Computed values

I41md NbAs(103) on C2/m Al2O3(100) was studied in r2SCAN+rVV10 with HSE06 band edges (remark: this method failed a lab check: a barrier's change between two metals on one substrate), where its n-type SBH equals 3.52 eV and its p-type SBH equals 3.12 eV.

Within r2SCAN meta-GGA, AgP2 (P21/c) is found to have a ∂E_g/∂p of -11.1 meV/GPa, a calculated ∂E_g/∂(ln V) of 0.79 eV, a calculated derivative of the smallest direct gap with respect to ln V of 0.35 eV and a bulk modulus under hydrostatic loading of 71.4 GPa.

YPt7Sb2P2 (I4/mmm) was studied in r2SCAN meta-GGA, where its Y 4d PDOS at E_F (states/eV/Y atom) equals 0.10, its Pt 5d PDOS at E_F (states/eV/Pt atom) equals 0.19, its Sb 5s PDOS at E_F (states/eV/Sb atom) equals 0.060, its Sb 5p PDOS at E_F (states/eV/Sb atom) equals 0.42 and its P 3p PDOS at E_F (states/eV/P atom) equals 0.34.

Li2SnVBr6 (#146) was studied in r2SCAN+U+rVV10, where its ab-plane hole mass equals 5.8 m₀ and its c-axis hole effective mass equals 22 m₀.

Within r2SCAN+rVV10 shifted to the HSE06 gap, Sn4SiSe6 (Cc) is found to have a calculated blueshift of the absorption onset from the bandgap of 0.07 eV, an optical absorption edge at 10 μm⁻¹ (direct transitions only) of 1.67 eV, a coefficient of direct absorption for 589 nm light of 27 per μm and an ideal PCE at 0.5 μm absorber thickness (direct transitions only) of 28.6 %.

Within HSE12s, Ba2Au4ZnGaIn2 (#21) is found to have a volume of 25.2 Å^3/atom.

rhombohedral elemental antimony (#166) was studied in vdW-DF-cx, where its longitudinal elastic wave velocity equals 3.53 km/s, its S-wave velocity V_S equals 2.12 km/s and its θ_Debye equals 212 K. In the lab, it shows a longitudinal speed of sound of 3140 m/s, or 3.14 km/s (α-As type), a transverse speed of sound of 1800 m/s, or 1.8 km/s (295 K) and a Debye temperature of 210 K (approximate value).

Within r2SCAN+U, Tl3PbNi2F9 (P-3m1) is found to have an electron effective mass for density of states calculations of 1.3 m₀, a 300 K effective density of conduction-band states N_C of 3.6e+19 cm⁻³, a CB1–CB2 separation within the CBM spin channel of 0.32 eV, an effective hole mass of 4.6 m₀, a m_dh* of 6.0 m₀ and a valence band effective density of states N_v at 300 K of 3.7e+20 cm⁻³.

MgRhF6 (#148) was studied in r2SCAN meta-GGA, where its valence band effective density of states N_v at 300 K equals 1.6e+21 cm⁻³, its energy separation to the next valence band of the same spin equals 0.00 eV and its absolute energy difference between the majority- and minority-spin VBMs equals 0.35 eV.

Within revPBE, yttrium nickel borocarbide (YNi2B2C) (#139) is found to have a ΔE_f of -0.50 eV atom⁻¹.

BeW2CN2 (#160) was studied in r2SCAN meta-GGA, where its ΔE_f equals -0.55 eV atom⁻¹.

Within r2SCAN+U+rVV10, CrF4 (P21/c) is found to have an elastic constant C11 of 45.8 GPa, an elastic constant C12 of 14.7 GPa, an elastic constant C13 of 23.8 GPa, an elastic constant C22 of 77.4 GPa, an elastic constant C23 of 41.9 GPa and an elastic constant C33 of 84.4 GPa.

Electron transport in potassium hexafluorobromate(V) (KBrF6) (#166) was studied in r2SCAN+SOC (remark: The electrons are so heavy that they may hop rather than move in bands, which the calculation assumes), where its 300 K Seebeck coefficient when doped to 1e+18 carriers per cubic centimeter equals -760 uV/K, its 300 K Seebeck coefficient when doped to 1e+19 carriers per cubic centimeter equals -561 uV/K, its 300 K Seebeck coefficient when doped to 1e+20 carriers per cubic centimeter equals -365 uV/K and its 300 K Seebeck coefficient when doped to 1e+21 carriers per cubic centimeter equals -178 uV/K.

Within r2SCAN meta-GGA, a neutral vacancy on the barium sublattice in Ba3In(BO3)3 (#148) (Ba-rich) is found to have a ΔE_f of 9.73 eV.

La3BiN (#221) was studied in r2SCAN+rVV10, where its reflectance at 450 nm equals 34 %, its reflectance at 550 nm equals 23 %, its reflectance at 633 nm equals 41 % and its reflectance at 650 nm equals 39 %.

Cu2VO3(PO4) (#8) was studied in r2SCAN+U, where its paramagnetic Curie–Weiss temperature equals -15 K.

Mg6ZnIn (#187) was studied in r2SCAN meta-GGA, where its unscreened Drude plasma energy equals 6.16 eV, its unscreened plasma energy (minimum over polarisation directions) equals 5.90 eV, its position of the lowest plasmon resonance equals 11.40 eV, its LSPR quality factor −ε′/ε″ (λ = 633 nm) equals 1.6, its solar-weighted absorptance of an optically thick sample equals 15 % and its visible light transmittance of a 10 nm film equals 16 %.

Within r2SCAN meta-GGA, RbPt2F11 (#72) is found to have a mean Bader atomic volume of rubidium of 27.2 Å3, a mean Bader atomic volume of platinum of 11.3 Å3 and a mean Bader atomic volume of fluorine of 15.6 Å3.

the RuO2/AlN(0001) contact was studied in r2SCAN meta-GGA, where its γ_int equals -3.13 J/m^2.

Lithium at the strontium position in Sr2SnS4 (#40) (4b position, fractional coordinates 0.25, 0.19, 0.46, optimal growth conditions for forming the defect) was studied in r2SCAN+rVV10 with HSE06 band edges (remark: further charges may be stable), where its formation energy (charge +1, Fermi level at VBM) equals 0.52 eV and its formation energy (charge -1, Fermi level at VBM) equals 2.13 eV.

Within r2SCAN meta-GGA, NaC2O3N2H3 (P21/m) is found to have an effective electron mass m*_e (∥ [10−1]) of 2.8 m₀, an electron m* at 21° relative to [101] of 9.4 m₀ and a m_e*[010] of 9.7 m₀.

CaCu2F11 (#140) was studied in r2SCAN+SOC, where its orbital moment μ_L of Cu for spins parallel to the c axis equals 0.032 Bohr magnetons and its orbital moment of Cu for a-axis magnetisation equals 0.018 Bohr magnetons.

BaIn6Ge2 (#123) was studied in r2SCAN meta-GGA, where its real part ε_1 of the complex permittivity for 633 nm light equals -21 and its Im(ε) at 633 nm equals 26.

ordered ScHf0.5Zr0.5 (#160) was studied in r2SCAN meta-GGA, where its ω_p equals 2.93 eV, its rms Fermi velocity ⟨v_F²⟩^(1/2) equals 2.55 ×10⁵ m/s, its ρ_0 × λ equals 16.0 ×10⁻¹⁶ Ω m², its min. plasma freq. equals 2.17 eV, its largest principal plasma frequency equals 3.24 eV and its ρ_0λ along the best axis equals 13.4 ×10⁻¹⁶ Ω m².